| formula | symmetry | system | theory | remark | result | experimental value |
|---|---|---|---|---|---|---|
| Ir<sub>2</sub>Mg<sub>4</sub>SrY | #38 | - | HSE06 | - | V/N 22.6 Å^3/atom | - |
| Al<sub>3</sub>AuHf<sub>3</sub>NiPd | #174 | - | r2SCAN | - | density of states at the Fermi level with spin-orbit coupling 0.30 per eV per atom | - |
| CuInRuSc | #47 | - | r2SCAN | - | electric field gradient V<sub>zz</sub> at In -13.0 ×10²¹ V/m²; electric field gradient asymmetry η at the indium nucleus 0.38; absolute value of the nuclear quadrupole coupling constant of indium 243 MHz; highest pure quadrupole resonance frequency of indium 40.0 MHz | - |
| CsCuMgS<sub>2</sub> | #119 | - | r2SCAN | - | incompressibility 36 GPa | - |
| F<sub>6</sub>PtTl | #148 | - | r2SCAN shifted to the HSE06 gap | - | ordinary refractive index at 589 nm 1.91; real part of the refractive index for E ∥ c at 589 nm 2.00 | - |
| GaPdY<sub>4</sub> | #15 | - | r2SCAN | - | plasma energy ħω_p 2.12 eV; rms band velocity at the Fermi level 2.24 ×10⁵ m/s; ρ·λ 27.4 ×10⁻¹⁶ Ω m²; minimum plasma frequency 1.60 eV; maximum plasma frequency 2.89 eV; resistivity–mean free path product along the best axis 16.3 ×10⁻¹⁶ Ω m² | - |
| S<sub>4</sub>VZr | #8 | - | rVV10 | - | near-Fermi-level density of states (DOS, window half-width ≈ 0.2 eV) 0.428 states/eV per atom; near-E<sub>F</sub> spin polarization 74.61 %; polycrystalline shear modulus in the Voigt-Reuss-Hill approximation 20.85 GPa; Young's modulus E in the Hill approximation 54.69 GPa; maximum spin magnetic moment on a single atom 0.940 μ_B; Poisson's ratio (Voigt–Reuss–Hill average) 0.312 | - |
| Cl<sub>2</sub>F<sub>3</sub>LiMoO | #2 | (1-10) slab | r2SCAN+rVV10 | - | surface energy 0.27 J/m² | - |
| HgO<sub>2</sub>Sr | #166 | - | r2SCAN | - | total magnetic moment per atom 0.00 μB/atom | - |
| CaPd<sub>4</sub>Sn<sub>6</sub> | #121 | - | r2SCAN | - | plasma energy ħω_p 3.82 eV; rms band velocity at the Fermi level 4.80 ×10⁵ m/s; ρ·λ 18.1 ×10⁻¹⁶ Ω m²; minimum plasma frequency 3.11 eV; maximum plasma frequency 4.13 eV; resistivity–mean free path product along the best axis 15.4 ×10⁻¹⁶ Ω m² | - |
| K<sub>2</sub>Te<sub>2</sub>Zn | #72 | - | r2SCAN+rVV10 and r2SCAN | - | Frohlich constant for electrons 2.48; binding energy of the electron polaron 51 meV; Fröhlich coupling constant α for holes 2.73; polaron binding energy E<sub>p</sub> (holes) 57 meV | - |
| magnesium metasilicate ilmenite | - | Ru-for-Mg substitution, 1 in 14 | PBEsol | - | calculated energy gap between occupied and unoccupied states 2.287 eV | - |
| La<sub>2</sub>NiO<sub>6</sub>Pt | #14 | (011) slab | RPBE | - | RPBE ΔE<sub>ads</sub>(*O) 1.658 eV; OOH adsorption energy (RPBE) 2.88 eV; difference in adsorption energy (O minus OOH) calculated with the RPBE functional -1.22 eV | - |
| InLaNi<sub>2</sub> | #51 | (101) slab, Ni termination above In | r2SCAN | - | WF 4.19 eV | - |
| LiBSe2 | I-42d | - | DSH | - | strong optical absorption onset E<sub>onset</sub> at 10 μm⁻¹ 4.981 eV; reflectance at 589 nm 17.57 %; refractive index at a wavelength of 589 nm 2.443; extinction coefficient at 589 nm 0.000; refractive index at a wavelength of 193 nm 3.148; extinction coefficient at 193 nm 1.578 | - |
| lanthanum monosilicide (LaSi) | #63 | elements: metals | r2SCAN | - | formation energy of the most stable exchange antisite pair 5.11 eV | - |
| Hf<sub>5</sub>Si<sub>3</sub>(0001) grown on ZrTe<sub>5</sub>(010) | - | - | r2SCAN+rVV10 | - | ideal work of separation 2.07 J/m²; minimum interfacial distance 2.79 angstrom; work function of Hf<sub>5</sub>Si<sub>3</sub> minus that of ZrTe<sub>5</sub> -1.33 eV | - |
| BaAl2O4 | P6322 | - | r2SCAN | - | average QTAIM charge of Ba 1.64 e; average QTAIM charge of Al 2.56 e; average QTAIM charge of O -1.69 e | - |
| CaP<sub>2</sub>SrZn | #36 | - | r2SCAN | - | hull distance 0.0 meV atom⁻¹; cohesive energy E<sub>c</sub> 3.59 eV atom⁻¹; ρ<sub>calc</sub> 3.63 g cm⁻³ | - |
| Ru on Ge(001) | - | - | r2SCAN with HSE06 band edges | - | n-type SBH 0.601 eV; p-type SBH 0.0516 eV | Ru on Ge: Schottky barrier for electrons = 0.38 eV (300 K, n-type, highest reported value) |
| AlGa<sub>5</sub>InP<sub>7</sub> | #160 | - | r2SCAN | without LO-TO splitting | highest-frequency Γ mode without LO–TO splitting 465 cm⁻¹ | - |
| ε-iron(III) oxide | - | at 300 K | r2SCAN+U | - | cubic-to-harmonic force ratio in percent at classical thermal displacements 16; % of heat-carrying phonon scattering from 4ph processes 18; 100 × κ<sub>C</sub>/(κ<sub>P</sub> + κ<sub>C</sub>) 21 | - |
| usovite (Al<sub>2</sub>Ba<sub>2</sub>CaF<sub>14</sub>Mg) | - | at 300 K | r2SCAN | - | lattice thermal conductivity (κ<sub>l</sub>) along [100] 1.4 W/m-K; lattice thermal conductivity κ<sub>l</sub> in the b direction 1.8 W/m-K; lattice thermal conductivity along the c axis 1.4 W/m-K | - |
| stannite copper iron tin sulfide | - | - | r2SCAN | - | calculated E<sub>g</sub>^dir 0.66 eV; calculated E<sub>g</sub> (with SOC) 0.53 eV | band gap = 1.5 eV |